{"formula": "MgZrIrAl intermetallic", "sg": "F-43m, no. 216", "xc": "PET-OMAD-S (machine-learned potential)", "cell volume V (16 atoms) [Å³]": 263.4}
{"formula": "HgPt3Al8 intermetallic", "sg": "Pm-3m, no. 221", "xc": "DFT (PBEsol)", "unit cell volume [Å³]": 213.0, "number of formula units Z": 1}
{"formula": "lanthanum indium telluride La3InTe2", "sg": "Immm, no. 71", "xc": "r²SCAN+rVV10", "cell volume [Å³]": 412.2, "number of formula units Z": 2}
{"formula": "L12 Pt3In", "sg": "Pm-3m", "xc": "SevenNet-0 (machine-learned potential)", "cell volume (4 atoms) [Å³]": 66.60}
{"formula": "NaGaSeTe", "sg": "R3m", "xc": "DFT-LDA", "cell volume (hexagonal axes, 12 atoms) [Å³]": 348.2}
{"formula": "C10H11Cl5N2Re", "sg": "P21/m", "xc": "r²SCAN+rVV10", "unit cell volume (58 atoms) [Å³]": 723.3, "volume per atom [Å³]": 12.47}
{"formula": "rubidium rhodium hydride Rb3RhH6", "sg": "Fm-3m, no. 225", "xc": "DFT (PBEsol)", "unit cell volume (40 atoms) [Å³]": 639.9, "volume per atom [Å³]": 16.00}
{"formula": "lanthanum scandium bismuth oxide LaSc2BiO6", "sg": "R32, no. 155", "xc": "DFT (PBE)", "volume of the conventional unit cell (hexagonal axes, Z = 3) [Å³]": 405.7}
{"formula": "barium bismuth niobium oxide Ba2BiNbO6", "sg": "P4/mmm, no. 123", "xc": "DFT (PBEsol)", "volume of the unit cell [Å³]": 155.8, "number of atoms in the cell": 10}
{"formula": "sphalerite-type CdSe", "xc": "PBEsol+D3(BJ)", "cell volume [Å³]": 217.4, "number of atoms in the cell": 8}
{"formula": "wurtzite InN", "sg": "P63mc", "xc": "DFT (PBEsol)", "volume of the conventional unit cell (Z = 2) [Å³]": 62.00}
{"formula": "hexagonal LaBr3", "xc": "SevenNet-0 (machine-learned potential)", "unit cell volume (Z = 2) [Å³]": 258.3}
{"formula": "Mg4SnS2Se3", "sg": "R-3m", "xc": "DFT (PBEsol)", "unit cell volume (hexagonal axes) [Å³]": 610.5, "number of atoms in the cell": 30, "volume per atom [Å³]": 20.35}
{"formula": "lanthanum manganese silicide LaMn3Si2", "sg": "Imma, no. 74", "xc": "DFT (PBE)", "unit cell volume [Å³]": 377.8, "number of atoms in the cell": 24, "volume per atom [Å³]": 15.74}
{"formula": "silver indium gallium telluride Ag2InGaTe4", "sg": "I-4, no. 82", "xc": "PBE+D3(BJ)", "conventional cell volume (16 atoms) [Å³]": 506.0, "volume per atom [Å³]": 31.62}
{"formula": "Zn3BeN2O", "sg": "P4/mmm", "xc": "SevenNet-0 (machine-learned potential)", "volume of the unit cell [Å³]": 71.85, "number of atoms in the cell": 7}